DFT results

| Compound | Space group | Functional | Result |
|---|---|---|---|
| ZrPtGa5 | P4/mmm, #123 | r2SCAN meta-GGA | bare intraband plasma frequency ħω_p 5.74 eV; minimum principal-axis bare plasma energy ħω_p,min 4.15 eV; energy of the lowest plasmon mode 14.98 eV; plasmonic figure of merit −ε′/ε″ at 633 nm 0.13; percentage of solar radiation absorbed by an opaque slab 35 %; T_lum (film thickness 10 nm) 23 % |
| Ca2Pd4AuSb3 | P-4m2, #115 | r2SCAN meta-GGA | bare intraband plasma frequency ħω_p 4.41 eV; minimum principal-axis bare plasma energy ħω_p,min 3.42 eV; energy of the lowest plasmon mode 12.66 eV; plasmonic figure of merit −ε′/ε″ at 633 nm 0.64; percentage of solar radiation absorbed by an opaque slab 40 %; T_lum (film thickness 10 nm) 44 % |
| YHf3Pd12 | P4/mmm, #123 | r2SCAN meta-GGA | bare intraband plasma frequency ħω_p 3.12 eV; minimum principal-axis bare plasma energy ħω_p,min 2.83 eV; energy of the lowest plasmon mode 9.64 eV; percentage of solar radiation absorbed by an opaque slab 48 %; T_lum (film thickness 10 nm) 9 %; spectral width of the indefinite-permittivity range 0.00 eV |
| LaPtGa | P-6m2, #187 | r2SCAN meta-GGA | bare intraband plasma frequency ħω_p 4.60 eV; minimum principal-axis bare plasma energy ħω_p,min 4.32 eV; energy of the lowest plasmon mode 12.23 eV; plasmonic figure of merit −ε′/ε″ at 633 nm 0.69; percentage of solar radiation absorbed by an opaque slab 40 %; T_lum (film thickness 10 nm) 45 % |
| Nb5Ir4Pt | P4/mmm, #123 | r2SCAN meta-GGA | bare intraband plasma frequency ħω_p 6.81 eV; minimum principal-axis bare plasma energy ħω_p,min 5.71 eV; energy of the lowest plasmon mode 13.42 eV; percentage of solar radiation absorbed by an opaque slab 36 %; T_lum (film thickness 10 nm) 14 %; spectral width of the indefinite-permittivity range 0.00 eV |
| Ba4Ir3Ag | Pm, #6 | r2SCAN meta-GGA | bare intraband plasma frequency ħω_p 1.60 eV; minimum principal-axis bare plasma energy ħω_p,min 0.94 eV; energy of the lowest plasmon mode 9.35 eV; percentage of solar radiation absorbed by an opaque slab 53 %; T_lum (film thickness 10 nm) 29 %; spectral width of the indefinite-permittivity range 0.00 eV |
| Ta3Nb2Au | P4/mmm, #123 | r2SCAN meta-GGA | bare intraband plasma frequency ħω_p 5.26 eV; minimum principal-axis bare plasma energy ħω_p,min 3.89 eV; energy of the lowest plasmon mode 20.17 eV; plasmonic figure of merit −ε′/ε″ at 633 nm 0.42; percentage of solar radiation absorbed by an opaque slab 35 %; T_lum (film thickness 10 nm) 27 % |
| HoB2C2 | P4/mbm, #127 | r2SCAN meta-GGA | bare intraband plasma frequency ħω_p 5.32 eV; energy of the lowest plasmon mode 1.70 eV; width of the transparency window above the plasmon 0.00 eV; percentage of solar radiation absorbed by an opaque slab 47 %; T_lum (film thickness 10 nm) 65 %; spectral width of the indefinite-permittivity range 0.14 eV |
| BaPd2SnSb | P4/nmm | r2SCAN meta-GGA | bare intraband plasma frequency ħω_p 4.62 eV; minimum principal-axis bare plasma energy ħω_p,min 3.50 eV; energy of the lowest plasmon mode 11.83 eV; plasmonic figure of merit −ε′/ε″ at 633 nm 0.81; percentage of solar radiation absorbed by an opaque slab 40 %; T_lum (film thickness 10 nm) 56 % |
| Sc3Sb2Se | Immm, #71 | r2SCAN meta-GGA | bare intraband plasma frequency ħω_p 3.71 eV; minimum principal-axis bare plasma energy ħω_p,min 3.55 eV; energy of the lowest plasmon mode 16.78 eV; percentage of solar radiation absorbed by an opaque slab 59 %; T_lum (film thickness 10 nm) 35 %; spectral width of the indefinite-permittivity range 0.00 eV |
| PrTe2Se | Cmcm | r2SCAN+rVV10 | bare intraband plasma frequency ħω_p 6.42 eV; minimum principal-axis bare plasma energy ħω_p,min 0.35 eV; energy of the lowest plasmon mode 2.94 eV; width of the transparency window above the plasmon 0.00 eV; plasmonic figure of merit −ε′/ε″ at 633 nm 1.6; percentage of solar radiation absorbed by an opaque slab 40 % |
| Ca3AuSn2 | P4/mmm, #123 | r2SCAN meta-GGA | bare intraband plasma frequency ħω_p 5.49 eV; minimum principal-axis bare plasma energy ħω_p,min 3.07 eV; energy of the lowest plasmon mode 11.94 eV; plasmonic figure of merit −ε′/ε″ at 633 nm 0.72; percentage of solar radiation absorbed by an opaque slab 32 %; T_lum (film thickness 10 nm) 40 % |
| Hf3Zr3AlBi2 | P-62m, #189 | r2SCAN meta-GGA | bare intraband plasma frequency ħω_p 1.49 eV; minimum principal-axis bare plasma energy ħω_p,min 0.94 eV; energy of the lowest plasmon mode 16.68 eV; percentage of solar radiation absorbed by an opaque slab 47 %; T_lum (film thickness 10 nm) 23 %; spectral width of the indefinite-permittivity range 0.00 eV |
| CaIr2AlSi | P4/nmm, #129 | r2SCAN meta-GGA | bare intraband plasma frequency ħω_p 4.25 eV; minimum principal-axis bare plasma energy ħω_p,min 4.18 eV; energy of the lowest plasmon mode 18.74 eV; percentage of solar radiation absorbed by an opaque slab 43 %; T_lum (film thickness 10 nm) 25 %; spectral width of the indefinite-permittivity range 0.00 eV |
| Ca2Pd2Bi | Immm, #71 | r2SCAN meta-GGA | bare intraband plasma frequency ħω_p 3.76 eV; minimum principal-axis bare plasma energy ħω_p,min 0.65 eV; energy of the lowest plasmon mode 10.88 eV; percentage of solar radiation absorbed by an opaque slab 48 %; T_lum (film thickness 10 nm) 27 %; spectral width of the indefinite-permittivity range 1.03 eV |
| Ni2PdAl3 | P4/mmm, #123 | r2SCAN meta-GGA | bare intraband plasma frequency ħω_p 7.05 eV; minimum principal-axis bare plasma energy ħω_p,min 6.63 eV; energy of the lowest plasmon mode 18.18 eV; plasmonic figure of merit −ε′/ε″ at 633 nm 0.29; percentage of solar radiation absorbed by an opaque slab 35 %; T_lum (film thickness 10 nm) 51 % |
| Cs2KAg2F7 | I4/mmm, #139 | r2SCAN meta-GGA | bare intraband plasma frequency ħω_p 2.27 eV; minimum principal-axis bare plasma energy ħω_p,min 0.05 eV; energy of the lowest plasmon mode 2.02 eV; width of the transparency window above the plasmon 7.16 eV; plasmonic figure of merit −ε′/ε″ at 633 nm 1.0; percentage of solar radiation absorbed by an opaque slab 52 % |
| CaZnGe | Pnma, #62 | r2SCAN meta-GGA | bare intraband plasma frequency ħω_p 1.69 eV; minimum principal-axis bare plasma energy ħω_p,min 1.39 eV; energy of the lowest plasmon mode 14.03 eV; percentage of solar radiation absorbed by an opaque slab 49 %; T_lum (film thickness 10 nm) 17 %; spectral width of the indefinite-permittivity range 0.00 eV |
| NbAlB4 | P6/mmm, #191 | r2SCAN meta-GGA | bare intraband plasma frequency ħω_p 4.70 eV; minimum principal-axis bare plasma energy ħω_p,min 4.06 eV; percentage of solar radiation absorbed by an opaque slab 45 %; T_lum (film thickness 10 nm) 20 %; spectral width of the indefinite-permittivity range 0.00 eV; mean ε2 over 800–2500 nm (interband only, no Drude term) 24 |
| Sc3Hf2Sb3 | P63/mcm | r2SCAN meta-GGA | bare intraband plasma frequency ħω_p 3.26 eV; minimum principal-axis bare plasma energy ħω_p,min 2.71 eV; energy of the lowest plasmon mode 16.65 eV; percentage of solar radiation absorbed by an opaque slab 49 %; T_lum (film thickness 10 nm) 35 %; spectral width of the indefinite-permittivity range 0.00 eV |
| LaCu2Si | P63/mmc, #194 | r2SCAN meta-GGA | bare intraband plasma frequency ħω_p 4.15 eV; minimum principal-axis bare plasma energy ħω_p,min 3.30 eV; energy of the lowest plasmon mode 13.13 eV; plasmonic figure of merit −ε′/ε″ at 633 nm 0.02; percentage of solar radiation absorbed by an opaque slab 45 %; T_lum (film thickness 10 nm) 29 % |
| HfCu4Ag | F-43m, #216 | r2SCAN meta-GGA | bare intraband plasma frequency ħω_p 4.41 eV; energy of the lowest plasmon mode 10.19 eV; plasmonic figure of merit −ε′/ε″ at 633 nm 0.50; percentage of solar radiation absorbed by an opaque slab 39 %; T_lum (film thickness 10 nm) 24 %; mean ε2 over 800–2500 nm (interband only, no Drude term) 38 |
| I-type YbIr2Si2 | - | r2SCAN meta-GGA | bare intraband plasma frequency ħω_p 3.98 eV; minimum principal-axis bare plasma energy ħω_p,min 3.58 eV; energy of the lowest plasmon mode 17.99 eV; percentage of solar radiation absorbed by an opaque slab 46 %; T_lum (film thickness 10 nm) 32 %; spectral width of the indefinite-permittivity range 0.00 eV |
| Hf2Sb | I4/mmm, #139 | r2SCAN meta-GGA | bare intraband plasma frequency ħω_p 3.36 eV; minimum principal-axis bare plasma energy ħω_p,min 3.27 eV; energy of the lowest plasmon mode 18.04 eV; percentage of solar radiation absorbed by an opaque slab 48 %; T_lum (film thickness 10 nm) 18 %; spectral width of the indefinite-permittivity range 0.00 eV |
| PdSb3 | Im-3, #204 | r2SCAN+rVV10 | bare intraband plasma frequency ħω_p 3.65 eV; energy of the lowest plasmon mode 15.52 eV; plasmonic figure of merit −ε′/ε″ at 633 nm 0.06; percentage of solar radiation absorbed by an opaque slab 42 %; T_lum (film thickness 10 nm) 20 %; mean ε2 over 800–2500 nm (interband only, no Drude term) 29 |
| Sr2Pd3 | Immm, #71 | r2SCAN meta-GGA | bare intraband plasma frequency ħω_p 3.18 eV; minimum principal-axis bare plasma energy ħω_p,min 2.63 eV; energy of the lowest plasmon mode 6.93 eV; percentage of solar radiation absorbed by an opaque slab 50 %; T_lum (film thickness 10 nm) 34 %; spectral width of the indefinite-permittivity range 0.00 eV |
| Zr3Au2Zn9 | Immm, #71 | r2SCAN meta-GGA | bare intraband plasma frequency ħω_p 3.34 eV; minimum principal-axis bare plasma energy ħω_p,min 2.87 eV; energy of the lowest plasmon mode 13.74 eV; plasmonic figure of merit −ε′/ε″ at 633 nm 0.17; percentage of solar radiation absorbed by an opaque slab 41 %; T_lum (film thickness 10 nm) 27 % |
| TiNbFe4 | F-43m, #216 | r2SCAN meta-GGA | bare intraband plasma frequency ħω_p 3.52 eV; energy of the lowest plasmon mode 9.68 eV; plasmonic figure of merit −ε′/ε″ at 633 nm 0.05; percentage of solar radiation absorbed by an opaque slab 40 %; T_lum (film thickness 10 nm) 16 %; mean ε2 over 800–2500 nm (interband only, no Drude term) 40 |
| Y2Al2Sn | P4/mbm, #127 | r2SCAN meta-GGA | bare intraband plasma frequency ħω_p 3.11 eV; minimum principal-axis bare plasma energy ħω_p,min 2.67 eV; energy of the lowest plasmon mode 13.82 eV; plasmonic figure of merit −ε′/ε″ at 633 nm 0.08; percentage of solar radiation absorbed by an opaque slab 41 %; T_lum (film thickness 10 nm) 22 % |
| Sr2Ag17 | R-3m, #166 | r2SCAN meta-GGA | bare intraband plasma frequency ħω_p 5.05 eV; minimum principal-axis bare plasma energy ħω_p,min 4.79 eV; energy of the lowest plasmon mode 3.48 eV; width of the transparency window above the plasmon 0.00 eV; plasmonic figure of merit −ε′/ε″ at 633 nm 3.5; percentage of solar radiation absorbed by an opaque slab 15 % |
| Ca2Ni12Si7 | P-6, #174 | r2SCAN meta-GGA | bare intraband plasma frequency ħω_p 2.53 eV; minimum principal-axis bare plasma energy ħω_p,min 2.02 eV; energy of the lowest plasmon mode 17.76 eV; plasmonic figure of merit −ε′/ε″ at 633 nm 0.21; percentage of solar radiation absorbed by an opaque slab 40 %; T_lum (film thickness 10 nm) 30 % |
| ScMgAu2Si2 | P-6m2, #187 | r2SCAN meta-GGA | bare intraband plasma frequency ħω_p 4.49 eV; minimum principal-axis bare plasma energy ħω_p,min 4.09 eV; energy of the lowest plasmon mode 16.68 eV; percentage of solar radiation absorbed by an opaque slab 50 %; T_lum (film thickness 10 nm) 23 %; spectral width of the indefinite-permittivity range 0.00 eV |